Task: estimate the DFT-HSE06 result for AsInS in Pnma, orthorhombic (remark: relaxed again to a c axis 8% longer than its try's).
Answer: frequency of the highest optical mode at Γ calculated with the HSE06 hybrid functional, neglecting LO–TO splitting 333 cm⁻¹, maximum IR mode intensity calculated with HSE06 248 km/mol per formula unit, volume-normalized sum of all IR mode intensities calculated with HSE06 10.72 km/mol per Å³, strongest IR line intensity normalized to the sum of all IR intensities, calculated with HSE06 30 % and wavenumber of the most intense infrared band calculated with HSE06 256 cm⁻¹

Q: What does DFT-HSE06 give for S₄SnSr₃ in R-3m, rhombohedral?
A: The frequency of the highest optical mode at Γ calculated with the HSE06 hybrid functional, neglecting LO–TO splitting is 273 cm⁻¹, the maximum IR mode intensity calculated with HSE06 is 1173 km/mol per formula unit, the volume-normalized sum of all IR mode intensities calculated with HSE06 is 17.36 km/mol per Å³ and the strongest IR line intensity normalized to the sum of all IR intensities, calculated with HSE06 is 31 %.

Q: What does DFT-HSE06 give for AgGaSe₄Zn₂ in I-42m, tetragonal?
A: The frequency of the highest optical mode at Γ calculated with the HSE06 hybrid functional, neglecting LO–TO splitting is 250 cm⁻¹, the maximum IR mode intensity calculated with HSE06 is 506 km/mol per formula unit, the volume-normalized sum of all IR mode intensities calculated with HSE06 is 7.21 km/mol per Å³, the strongest IR line intensity normalized to the sum of all IR intensities, calculated with HSE06 is 36 % and the wavenumber of the most intense infrared band calculated with HSE06 is 202 cm⁻¹.

Task: estimate the DFT-HSE06 result for P₁₁Tl₃ in Pbcn, orthorhombic (window: 150 450).
Answer: frequency of the highest optical mode at Γ calculated with the HSE06 hybrid functional, neglecting LO–TO splitting 458 cm⁻¹